First-principles data

Q: What does r²SCAN with HSE06 band edges give for the oxygen self-interstitial in Bi<sub>3</sub>SbO<sub>7</sub> [P-1] (in the growth that favours it most) (remark: further charges may be stable)?
A: The formation energy with Fermi level at valence band top (charge 0) is 2.64 eV, the formation energy with Fermi level at valence band top (charge -1) is 3.97 eV and the formation energy with Fermi level at valence band top (charge -2) is 4.93 eV.

Q: What does r²SCAN with HSE06 band edges give for hydrogen in an interstitial position in Sm<sub>2</sub>O<sub>2</sub>(CN<sub>2</sub>) [P-3m1] (in the growth that favours it most)?
A: The formation energy with Fermi level at valence band top (charge +1) is -0.83 eV and the formation energy with Fermi level at valence band top (charge -1) is 4.70 eV.

Task: estimate the r²SCAN with HSE06 band edges result for magnesium on the indium site in In<sub>6</sub>MoO<sub>12</sub> [R-3] (in the growth that favours it most).
Answer: formation energy with Fermi level at valence band top (charge +1) 1.51 eV and formation energy with Fermi level at valence band top (charge -1) 3.06 eV

Task: estimate the r²SCAN+rVV10 with HSE06 band edges result for a selenium vacancy in Sr<sub>6</sub>SeS<sub>5</sub> [C2/m] (in the growth that favours it most) (remark: further charges may be stable).
Answer: formation energy with Fermi level at valence band top (charge +2) -3.91 eV, formation energy with Fermi level at valence band top (charge +1) -2.39 eV and formation energy with Fermi level at valence band top (charge 0) 0.44 eV

Q: What does r²SCAN with HSE06 band edges give for S on Se's site in Cu2CdGeSe2S2 [C2] (in the growth that favours it most)?
A: The formation energy with Fermi level at valence band top (charge 0) is 0.05 eV.

Q: What does r²SCAN with HSE06 band edges give for interstitial Sc in CaSc2S4 [Pnma] (in the growth that favours it most) (remark: further charges may be stable)?
A: The formation energy with Fermi level at valence band top (charge +3) is -1.71 eV, the formation energy with Fermi level at valence band top (charge +2) is -0.18 eV and the formation energy with Fermi level at valence band top (charge +1) is 1.68 eV.

Task: estimate the r²SCAN with HSE06 band edges result for a sulfur vacancy in LaCuS<sub>2</sub> [P2<sub>1</sub>/c] (site 4e at 0.42 0.12 0.72, in the growth that favours it most) (remark: further charges may be stable).
Answer: formation energy with Fermi level at valence band top (charge +2) 0.47 eV, formation energy with Fermi level at valence band top (charge +1) 1.70 eV, formation energy with Fermi level at valence band top (charge 0) 2.81 eV, formation energy with Fermi level at valence band top (charge -1) 4.65 eV and formation energy with Fermi level at valence band top (charge -2) 6.64 eV

Task: estimate the r²SCAN+rVV10 with HSE06 band edges result for hydrogen in an interstitial position in SrLaAgSe<sub>2</sub>S [Cmcm] (in the growth that favours it most).
Answer: formation energy with Fermi level at valence band top (charge +1) 0.66 eV, formation energy with Fermi level at valence band top (charge 0) 2.22 eV and formation energy with Fermi level at valence band top (charge -1) 3.35 eV